According to r²SCAN, Sr3Rh2Zn2 (Pbcm) has an energy above the convex hull of 34 meV/atom, a cohesive energy per atom of 3.10 eV/atom, a density of states at the Fermi level of 0.44 per eV per atom, a Sommerfeld parameter γ from the bare DOS at E_F of 7.28 mJ/(mol K²) and a mass per unit volume of 5.75 g/cm^3.